* In2Se5 [Cc]: r2SCAN+SOC undoped conductivity over relaxation time (900 K) 0.00098 ×10¹⁸ per Ω m s
* Sc6Zn5Si [Cmmm]: r2SCAN bulk modulus 85 GPa
* Mn₃Pt₄Al [I4/mmm]: r2SCAN resistivity times mean free path along worst axis 25.3 ×10⁻¹⁶ Ω m²
* CaPtAl₉ [P6₃/mmc]: r2SCAN elastic constant (C11) 110 GPa, elastic constant (C12) 66.2 GPa, elastic constant (C13) 54.6 GPa, elastic constant (C33) 189 GPa, elastic constant (C44) 39.6 GPa
* CsCeS₂ [R3̄m]: r2SCAN+rVV10 formation energy -2.13 eV/atom
* CaHfIr₂ [P4/mmm]: r2SCAN mean Bader basin volume (Ca) 12.4 Å³, mean Bader basin volume (Hf) 11.8 Å³, mean Bader basin volume (Ir) 25.0 Å³
* CdAsI [P2₁/m]: rVV10 density 5.011 g/cm³, mean distance to the nearest neighbour 2.697 Å, lattice constant a 4.510 Å, lattice constant b 4.164 Å, lattice constant c 11.31 Å, β of the conventional cell 101.4 °
* Na2Ga2GeSe6 [Fdd2]: r2SCAN+rVV10 shifted to the HSE06 gap onset of direct absorption at 1 per μm 3.02 eV, theoretical onset above band gap 0.17 eV, onset of direct absorption at 10 per μm 3.26 eV, direct absorption at 589 nm 0.00 per μm, efficiency of an ideal solar cell 0.5 μm thick by direct absorption 4.6 %